Calculated properties

AuGa alloyed with Zn at 6 of 12 Au positions and In at 2 of 12 Ga positions by r²SCAN (remark: it fails the test of stability) -> reaction volume change ΔV/V<sub>0</sub> (elements → compound) 0.28 %, ΔH<sub>f</sub> -0.0813 eV/atom, energy relative to the lowest-energy decomposition products 0.1020 eV/atom
Ni3In7 with Pd on 2 of 6 Ni sites by r²SCAN -> reaction volume change ΔV/V<sub>0</sub> (elements → compound) -8.85 %, ΔH<sub>f</sub> -0.274 eV/atom, energy relative to the lowest-energy decomposition products 0.0027 eV/atom
AuZn<sub>3</sub> alloyed with Ni at 2 of 8 Au positions and Sn at 7 of 24 Zn positions by r²SCAN (remark: it fails the test of stability) -> reaction volume change ΔV/V<sub>0</sub> (elements → compound) -0.714 %, ΔH<sub>f</sub> -0.0956 eV/atom, energy relative to the lowest-energy decomposition products 0.080 eV/atom
CuAl with Ni on 2 of 10 Cu sites by r²SCAN -> reaction volume change ΔV/V<sub>0</sub> (elements → compound) -0.989 %, ΔH<sub>f</sub> -0.328 eV/atom, energy relative to the lowest-energy decomposition products 0.0101 eV/atom
Ni3Sb by r²SCAN -> reaction volume change ΔV/V<sub>0</sub> (elements → compound) -20.6 %, ΔH<sub>f</sub> -38.88 kJ/mol, energy relative to the lowest-energy decomposition products 10.4 kJ/mol
PtAl2 with Cu on 1 of 7 Pt sites and In on 6 of 14 Al sites by r²SCAN -> reaction volume change ΔV/V<sub>0</sub> (elements → compound) 2.79 %, ΔH<sub>f</sub> -0.7001 eV/atom, energy relative to the lowest-energy decomposition products 0.0489 eV/atom
PdSn<sub>4</sub> with 5/16 of the Sn sublattice occupied by In by r²SCAN (remark: it fails the test of stability) -> reaction volume change ΔV/V<sub>0</sub> (elements → compound) -1.76 %, ΔH<sub>f</sub> -0.273 eV/atom, energy relative to the lowest-energy decomposition products 0.010 eV/atom
Ni<sub>3</sub>Sn<sub>2</sub> alloyed with Pd at 6 of 12 Ni positions and Zn at 4 of 8 Sn positions by r²SCAN (remark: it fails the test of stability) -> reaction volume change ΔV/V<sub>0</sub> (elements → compound) -4.57 %, ΔH<sub>f</sub> -0.319 eV/atom, energy relative to the lowest-energy decomposition products 0.10 eV/atom
Au<sub>5</sub>Zn<sub>8</sub> alloyed with Pt at 2 of 10 Au positions and Sn at 2 of 16 Zn positions by r²SCAN (remark: it fails the test of stability) -> reaction volume change ΔV/V<sub>0</sub> (elements → compound) -1.46 %, ΔH<sub>f</sub> -0.218 eV/atom, energy relative to the lowest-energy decomposition products 0.058 eV/atom
solid Au<sub>7</sub>Ga<sub>2</sub> by r²SCAN -> reaction volume change ΔV/V<sub>0</sub> (elements → compound) -4.11 %, ΔH<sub>f</sub> -65.79 kJ/mol, energy relative to the lowest-energy decomposition products 18.9 kJ/mol
Pt<sub>5</sub>Al<sub>3</sub> alloyed with Fe at 6 of 20 Pt positions and Zn at 5 of 12 Al positions by r²SCAN (remark: it fails the test of stability) -> reaction volume change ΔV/V<sub>0</sub> (elements → compound) -3.94 %, ΔH<sub>f</sub> -0.617 eV/atom, energy relative to the lowest-energy decomposition products 0.11 eV/atom
solid Ag<sub>2</sub>Ga by r²SCAN -> reaction volume change ΔV/V<sub>0</sub> (elements → compound) -6.49 %, ΔH<sub>f</sub> -3.12 kJ/mol, energy relative to the lowest-energy decomposition products -3.0 kJ/mol, E-modulus 75.9 GPa, bulk modulus (K) 97 GPa, shear modulus 28 GPa
Cu6Sn5 with Ni on 5 of 12 Cu sites and Zn on 5 of 10 Sn sites by r²SCAN (remark: it fails the test of stability) -> reaction volume change ΔV/V<sub>0</sub> (elements → compound) -1.22 %, ΔH<sub>f</sub> -0.0715 eV/atom, energy relative to the lowest-energy decomposition products 0.1016 eV/atom
Cu3Sn with Ag on 3 of 30 Cu sites and Bi on 1 of 10 Sn sites by r²SCAN -> reaction volume change ΔV/V<sub>0</sub> (elements → compound) -8.34 %, ΔH<sub>f</sub> 0.0340 eV/atom, energy relative to the lowest-energy decomposition products 0.0573 eV/atom
PdSn<sub>3</sub> alloyed with Ag at 4 of 8 Pd positions and Zn at 12 of 24 Sn positions by r²SCAN (remark: it fails the test of stability) -> reaction volume change ΔV/V<sub>0</sub> (elements → compound) 6.69 %, ΔH<sub>f</sub> -0.0926 eV/atom, energy relative to the lowest-energy decomposition products 0.077 eV/atom
PtGa with Sb on 1 of 12 Ga sites by r²SCAN -> reaction volume change ΔV/V<sub>0</sub> (elements → compound) -14.1 %, ΔH<sub>f</sub> -0.608 eV/atom, energy relative to the lowest-energy decomposition products 0.052 eV/atom
Cu<sub>6</sub>Sn<sub>5</sub> alloyed with Pd at 4 of 12 Cu positions and Bi at 5 of 10 Sn positions by r²SCAN (remark: it fails the test of stability) -> reaction volume change ΔV/V<sub>0</sub> (elements → compound) -9.43 %, ΔH<sub>f</sub> -0.123 eV/atom, energy relative to the lowest-energy decomposition products 0.090 eV/atom
Ag<sub>9</sub>In<sub>4</sub> alloyed with Cu at 14 of 36 Ag positions and Bi at 2 of 16 In positions by r²SCAN -> reaction volume change ΔV/V<sub>0</sub> (elements → compound) -7.54 %, ΔH<sub>f</sub> 0.00420 eV/atom, energy relative to the lowest-energy decomposition products 0.049 eV/atom
Au<sub>7</sub>In<sub>3</sub> with 5/18 of the In sublattice occupied by Ga by r²SCAN (remark: it fails the test of stability) -> reaction volume change ΔV/V<sub>0</sub> (elements → compound) -3.91 %, ΔH<sub>f</sub> -0.149 eV/atom, energy relative to the lowest-energy decomposition products 0.0101 eV/atom
solid AuAl by r²SCAN -> reaction volume change ΔV/V<sub>0</sub> (elements → compound) 2.63 %, ΔH<sub>f</sub> -78.0 kJ/mol, energy relative to the lowest-energy decomposition products -0.76 kJ/mol, E-modulus 90.2 GPa, bulk modulus (K) 113 GPa, shear modulus 33 GPa
solid CuSn by r²SCAN -> reaction volume change ΔV/V<sub>0</sub> (elements → compound) -4.72 %, ΔH<sub>f</sub> -10.00 kJ/mol, energy relative to the lowest-energy decomposition products -3.2 kJ/mol
solid Au<sub>2</sub>Ga by r²SCAN -> reaction volume change ΔV/V<sub>0</sub> (elements → compound) -4.95 %, ΔH<sub>f</sub> -39.51 kJ/mol, energy relative to the lowest-energy decomposition products 2.64 kJ/mol, E-modulus 87.000 GPa, bulk modulus (K) 122.3 GPa, shear modulus 31.5 GPa
Au10In3 with Pd on 8 of 20 Au sites by r²SCAN -> reaction volume change ΔV/V<sub>0</sub> (elements → compound) -8.07 %, ΔH<sub>f</sub> -0.3246 eV/atom, energy relative to the lowest-energy decomposition products -0.0085 eV/atom
Pt2Al3 with Sn on 1 of 12 Al sites by r²SCAN -> reaction volume change ΔV/V<sub>0</sub> (elements → compound) 0.367 %, ΔH<sub>f</sub> -1.017 eV/atom, energy relative to the lowest-energy decomposition products 0.026 eV/atom
PtSn<sub>2</sub> alloyed with Pd at 1 of 7 Pt positions and Al at 3 of 14 Sn positions by r²SCAN -> reaction volume change ΔV/V<sub>0</sub> (elements → compound) -2.17 %, ΔH<sub>f</sub> -0.595 eV/atom, energy relative to the lowest-energy decomposition products 0.023 eV/atom
CuSn alloyed with Pt at 3 of 10 Cu positions and Al at 5 of 10 Sn positions by r²SCAN (remark: it fails the test of stability) -> reaction volume change ΔV/V<sub>0</sub> (elements → compound) 1.33 %, ΔH<sub>f</sub> -0.2842 eV/atom, energy relative to the lowest-energy decomposition products 0.1680 eV/atom
AuPb2 by r²SCAN -> reaction volume change ΔV/V<sub>0</sub> (elements → compound) -1.48 %, ΔH<sub>f</sub> -23.61 kJ/mol, energy relative to the lowest-energy decomposition products -5.4 kJ/mol, E-modulus 33.1 GPa, bulk modulus (K) 63 GPa, shear modulus 12 GPa
NiGa with 1/10 of the Ga sublattice occupied by Sn by r²SCAN -> reaction volume change ΔV/V<sub>0</sub> (elements → compound) -19.6 %, ΔH<sub>f</sub> -0.312 eV/atom, energy relative to the lowest-energy decomposition products 0.076 eV/atom
NiAl<sub>3</sub> with 12/24 of the Al sublattice occupied by Sb by r²SCAN (remark: it fails the test of stability) -> reaction volume change ΔV/V<sub>0</sub> (elements → compound) -5.91 %, ΔH<sub>f</sub> -0.0768 eV/atom, energy relative to the lowest-energy decomposition products 0.33 eV/atom
Pd<sub>3</sub>In<sub>7</sub> alloyed with Ni at 2 of 6 Pd positions and Sn at 1 of 14 In positions by r²SCAN -> reaction volume change ΔV/V<sub>0</sub> (elements → compound) -7.78 %, ΔH<sub>f</sub> -0.371 eV/atom, energy relative to the lowest-energy decomposition products -0.0019 eV/atom
Cu6Sn5 with Ni on 1 of 12 Cu sites and Ga on 3 of 10 Sn sites by r²SCAN -> reaction volume change ΔV/V<sub>0</sub> (elements → compound) -6.09 %, ΔH<sub>f</sub> -0.0758 eV/atom, energy relative to the lowest-energy decomposition products 0.0318 eV/atom
Cu<sub>6</sub>Sn<sub>5</sub> with 2/12 of the Cu sublattice occupied by Pd by r²SCAN -> reaction volume change ΔV/V<sub>0</sub> (elements → compound) -6.15 %, ΔH<sub>f</sub> -0.142 eV/atom, energy relative to the lowest-energy decomposition products 0.00103 eV/atom